Sr₃FeVReO₉ (No. 186) by DFT (r2SCAN) => plasma frequency anisotropy ωp,mid/ωp,max along the principal axes 1, integrated solar absorptance A_sol of an optically flat surface 76 %, localized surface plasmon resonance quality factor −ε1/ε2 at 555 nm 0.00, reflectivity at 555 nm 15 %, ΔR between polarizations at 555 nm 8 points
V (vanadium) (No. 229) by DFT (r2SCAN) (remark: doubtful) => total EPC strength λ 1.886, electron mean free path at 300 K 1.358 nm [experimental value: electron–phonon coupling constant 0.6 (empirical, from tunnelling, Tc and specific heat)]
CsLiZrBr₄Cl₂ (No. 5) by PET-MAD-S 1.6 (machine-learned potential) => atomic volume 36 Å³/atom
amorphous Si-N-O (40 at.% N and 20 at.% O, balance Si), Zr_Si center by hybrid DFT (HSE06) (remark: this method failed its lab check in oxides; a learned potential made the glass; the carrier often lies away from the defect) => σ of ε(+1/0) − E_VBM over sites 0.36 eV
chalcopyrite ZnSiAs2 (I-42d) by r²SCANh => calculated Eg^dir 1.87 eV [experimental value: smallest direct gap 2.12 eV (300 K, reflectance spectra)]
Ca₆O₅F (No. 12) by DFT (r2SCAN) => interband contribution to ε2 at 3 eV 0.07, interband contribution to ε2 at 5 eV 0.06
Li₂Pr₂Cu₁₅ (No. 166) by DFT (r2SCAN) => density ρ 7.77 g/cc, decomposition energy (negative if stable) 7 meV per atom, total density of states (TDOS) at EF 0.60 per eV per atom
Mn₂Ru₄GaGe (No. 166) by DFT (r2SCAN) => magnetization M 0.0 μB per atom
K₂PbUTe₄ (No. 10) by r²SCAN+rVV10 => magnetization M 0.0 μB per atom
hexagonal tungsten carbide (No. 187) by rSCAN => ΔEf -0.3 eV atom⁻¹ [experimental value: formation enthalpy -41 kJ/mol (simple hexagonal metal sublattice, 298 K)]
A-lanthanum oxide, Sr_La-Hᵢ complex by hybrid DFT (HSE06) (remark: the host may rearrange around Sr_La–H_i(+1)) => pair binding energy (Sr_La⁰ + Hᵢ⁺ → (Sr_La–Hᵢ)⁺, isolated defects minus complex) 0.38 eV
R-3m Ba3As2O8(01-12) on Fm-3m SrF2(110) by r²SCAN+rVV10 => ideal work of separation 0.89 J m⁻², minimum atom–atom distance between film and substrate 2.37 Å, interface dipole Δ 0.81 eV
BaCaAl₄ (No. 164) by DFT (r2SCAN) => real part ε1 of the complex permittivity for 633 nm light -6.9, imaginary dielectric function ε2(633 nm) 17
amorphous silicon strontium magnesium oxynitride (Si₀.₆₅Sr₀.₁₈Mg₀.₁₇O₁.₄₁₄N₀.₁₅₇) by a learned potential => density ρ 2.939 g/cc, number density 72.237 atoms/nm³, average cation coordination number 4.654
FeB-type hafnium monosilicide by Eliashberg theory (on r²SCAN's linear response, with PBEsol's spin-orbit correction) => linear specific heat coefficient γel (r2SCAN, incl. any SOC correction) 0.90 mJ/(mol K²), anisotropic Eliashberg Tc with the r2SCAN functional (incl. SOC correction, if any) 0.0 K, electron-phonon mass enhancement parameter λ 0.13, superconducting transition temperature from isotropic Eliashberg theory 0.0 K, λ⟨ω²⟩ (r2SCAN, with any SOC correction) 103 meV², logarithmic moment ω_log of the Eliashberg spectral function at the r2SCAN level, after any spin-orbit correction 20.8 meV
Sr₄Pd₅Zn₃ (No. 187) by Meep, on r²SCAN => wire-grid PER at 248 nm 11.4 dB, wire-grid transmission for the passed polarisation at 248 nm 36 %
MgSn(CO₃)₂ (No. 148) by DFT (r2SCAN) => magnesium electric field gradient (Vzz) 0.012 ×10²¹ V/m², electric field gradient asymmetry η at the magnesium nucleus 0.00, modulus of the magnesium nuclear quadrupole coupling e²Qq/h 0.058 MHz, Mg NQR frequency ν_NQR (highest line) 0.017 MHz, tin electric field gradient (Vzz) -2.87 ×10²¹ V/m², electric field gradient asymmetry η at the tin nucleus 0.00
Ba2Au4GaSi3 (P-4m2) by DFT (r2SCAN) => interband contribution to ε2 at 0.5 eV 47, interband contribution to ε2 at 0.75 eV 32, interband contribution to ε2 at 1 eV 22, interband contribution to ε2 at 1.25 eV 19, interband contribution to ε2 at 1.5 eV 16, interband contribution to ε2 at 2 eV 13
amorphous Sn₀.₅₉Zn₀.₂₅Mg₀.₁W₀.₀₆O₁.₇₁ by r²SCAN with HSE06's shift (remark: a learned potential made the glass) => calculated band gap energy by the Tauc method 2.75 eV, refractive index at 633 nm 2.047
Cs₂ZnGeTe₄ (No. 121) by r²SCAN+SOC => calculated E_gap 0.7 eV
CuNbS3 (Pnma), interstitial H, in the growth that favours it most by r²SCAN with HSE06 band edges => charge-state +1 formation energy (EF at the VB maximum) 0.41 eV, charge-state 0 formation energy (EF at the VB maximum) 1.32 eV
BiRhS (No. 198) by DFT (r2SCAN) (remark: signs depend on the cell's orientation) => r41 Pockels coefficient 1.57 pm/V
BaSr₂(PO₄)₂ (No. 166), p-type conduction by HSE06 with spin–orbit coupling => (S²σ/τ)_max at T = 300 K 22 ×10¹⁰ W/(m K² s), (S²σ/τ)_max at T = 600 K 25 ×10¹⁰ W/(m K² s), (S²σ/τ)_max at T = 900 K 25 ×10¹⁰ W/(m K² s)
Ta₆TeSe₂ (No. 12) by hybrid DFT (HSE06) => calculated E_gap 0.0 eV
CuAu-ordered Ga2SbAs (P-4m2), gap: HSE06, wavelength: 589, thickness: 500 by r²SCAN with independent particles and HSE06's gap, where absorption reaches 1 per μm => photon energy at which the absorption coefficient reaches 1 μm⁻¹ 0.83 eV
NaMgScTeO6 (P21) by DFT (r2SCAN) => ΔEf -2.4 eV atom⁻¹
Ca₂Au₃Ga₄Al (No. 115) by DFT (r2SCAN) => modulus of the aluminum nuclear quadrupole coupling e²Qq/h 5.05 MHz, Al NQR frequency ν_NQR (highest line) 1.51 MHz
FeSe₄O₁₀ (No. 30) by r²SCAN+U => magnetization M 0.0 μB per atom
InAlO₃ (No. 161), biaxial ε∥ = -1.5%, (0001) plane by hybrid DFT (HSE06) => calculated E_gap 4.3 eV
Sr₂Au₄GaSn₃ (No. 115) by DFT (r2SCAN) => spectral extent of optical hyperbolicity 0.00 eV, average interband contribution to Im(ε) in the 800–2500 nm range 27
Ca₂Al₂O₅ (dicalcium aluminate) (No. 46), V_Ca center, at the allowed chemical potentials that minimize its formation energy by r²SCAN with HSE06 band edges (remark: further charges may be stable) => defect formation energy with EF halfway between the VBM and CBM 0.36 eV
β-BaCu₄S₃ by r²SCAN with spin–orbit coupling (remark: The undoped crystal's own electrons and holes change the coefficient by 10 μV/K or more up to 10¹⁸ per cm³ at 300 K, up to 10¹⁹ at 600 K and up to 10²⁰ at 900 K, and the second set's often at heavier doping and lower temperature too. Those values, of which some even have their sign reversed, hang on the gap, and on giving electrons and holes the same relaxation time. r2SCAN usually makes a gap too narrow. HSE06 gives these bands a gap of 0.88 eV) => undoped conductivity σ along lattice vector a divided by scattering time τ at 300 K 0.046 ×10¹⁸ per Ω m s, undoped conductivity σ along lattice vector a divided by scattering time τ at 600 K 0.75 ×10¹⁸ per Ω m s, undoped conductivity σ along lattice vector a divided by scattering time τ at 900 K 2.4 ×10¹⁸ per Ω m s, intrinsic electrical conductivity in the b direction divided by the relaxation time at 300 K 0.016 ×10¹⁸ per Ω m s, intrinsic electrical conductivity in the b direction divided by the relaxation time at 600 K 0.26 ×10¹⁸ per Ω m s, intrinsic electrical conductivity in the b direction divided by the relaxation time at 900 K 0.82 ×10¹⁸ per Ω m s